Co₃NiPt₄Se₁₆ [No. 1]; r²SCAN+rVV10; density 8.234 g/cm³; mean distance to the nearest neighbour 2.403 Å; lattice constant a 8.035 Å; lattice constant b 8.072 Å; lattice constant c 8.835 Å; mean distance from Co to its 6 nearest neighbours 2.377 Å
PbS₂ [No. 140]; DFT-r2SCAN; density 6.304 g/cm³; mean distance to the nearest neighbour 2.418 Å; lattice constant a 6.154 Å; lattice constant c 7.549 Å; mean distance from S to its nearest neighbour 2.078 Å
Ti7Al [P-6m2]; DFT-r2SCAN; density 4.42 g/cm³; energy above competing phases 42 meV/atom; cohesive energy 4.65 eV/atom; states at Fermi level 0.79 per eV per atom
NH₄Cu₂Mg₂Br₇ [No. 7]; DFT-r2SCAN; density 3.51 g/cm³; energy above competing phases 45 meV/atom; cohesive energy 3.08 eV/atom
amorphous Hf72Al17Zr11 oxide; r²SCAN+rVV10 (remark: a learned potential made the glass); density 8.329 g/cm³; Young's modulus 163.073 GPa; mean coordination of the cations 6.244; mean bond length 2.077 Å; formation energy -3.645 eV/atom
Ba₃Ge₂Se₂ [No. 38]; r²SCAN+rVV10; density 4.67 g/cm³; energy above competing phases 164 meV/atom; cohesive energy 4.36 eV/atom
Nb₃Co₄B₇ [No. 63]; DFT-r2SCAN; density 7.62 g/cm³; energy above competing phases 7 meV/atom; cohesive energy 6.39 eV/atom; states at Fermi level 0.37 per eV per atom
a-Hf₂₁.₈Si₈.₅Y₆.₇O₄₇.₉N₁₅.₁; r²SCAN+rVV10 (remark: a learned potential made the glass); density 7.347 g/cm³; Young's modulus 133 GPa; mean coordination of the cations 5.65; mean bond length 2.091 Å; formation energy -3.07 eV/atom
CsCo₂O₄ [No. 82]; r²SCAN+U; density 3.83 g/cm³; energy above competing phases 140 meV/atom
GaC₃N₅ [No. 59]; r²SCAN+rVV10; density 3.29 g/cm³; energy above competing phases 150 meV/atom; cohesive energy 5.60 eV/atom
a-Sn₁₄.₇Zn₁₂.₇Al₁₂.₃O₆₀.₄; r²SCAN+rVV10 (remark: a learned potential made the glass); density 5.382 g/cm³; Young's modulus 128.569 GPa; mean coordination of the cations 5.081; mean bond length 1.978 Å; formation energy -2.151 eV/atom
amorphous As31Se69; a learned potential; density 4.229 g/cm³; number density 32.772 atoms/nm³; mean coordination 2.312
BiP2O6F [P21]; r²SCAN+rVV10; density 4.48 g/cm³; energy above competing phases 50 meV/atom; cohesive energy 4.98 eV/atom
PdAu₂In [No. 119]; DFT-r2SCAN; density 14.62 g/cm³; mean distance to the nearest neighbour 2.904 Å; lattice constant a 4.143 Å; lattice constant c 8.138 Å; shortest distance from Au to another atom 2.904 Å
LiBC [P-6m2]; DFT-r2SCAN; density 2.15 g/cm³; energy above competing phases 18 meV/atom; cohesive energy 5.56 eV/atom; states at Fermi level 0.04 per eV per atom
nickel-cobalt-boron amorphous alloy (55 at.% Ni, 6 at.% Co and 39 at.% B); DFT-r2SCAN (remark: a learned potential made the glass); density 7.709 g/cm³; mean coordination 11.453; mean bond length 2.287 Å; formation energy -0.154 eV/atom
Mg2SnSe4 [I-42m]; DFT-HSE06; density 3.945 g/cm³; mean distance to the nearest neighbour 2.547 Å; lattice constant a 6.069 Å; lattice constant c 11.05 Å; mean distance from the Se site to its 3 nearest neighbours 2.566 Å
Ti₄IrAl₅ [No. 123]; DFT-r2SCAN; density 5.493 g/cm³; mean distance to the nearest neighbour 2.760 Å; lattice constant a 2.856 Å; lattice constant c 19.23 Å; mean distance from the Ir site to its 12 nearest neighbours 2.662 Å
Mo₃N₂ [No. 166]; rev-vdW-DF2; density 9.36 g/cm³; energy above competing phases 8 meV/atom; states at Fermi level 0.55 per eV per atom
TiPdPtGa [I-4m2]; DFT-r2SCAN; density 11.7 g/cm³
MgSiAsP [Cc], P1 order with 67% unlike pairs; DFT-HSE06; density 2.991 g/cm³; mean distance to the nearest neighbour 2.347 Å
Re3B [Cmcm]; DFT-r2SCAN; density 19.21 g/cm³; energy above competing phases -24 meV/atom; cohesive energy 7.31 eV/atom; states at Fermi level 0.53 per eV per atom [expt.: density = 19.4 g/cm³]
Ta₆C₂N [No. 162]; r²SCAN+rVV10; density 15.36 g/cm³; energy above competing phases 12 meV/atom; cohesive energy 8.64 eV/atom; states at Fermi level 0.28 per eV per atom
K2PbSnBr2Cl4 [P21/m]; r²SCAN+rVV10; density 4.04 g/cm³; energy above competing phases 12 meV/atom; cohesive energy 3.27 eV/atom